Calculated properties

When Al₄Ta₂Sc (I4/mmm) is calculated with SevenNet-0 (machine-learned potential), the cell volume is 254.0 Å³ and the number of atoms in the cell is 14.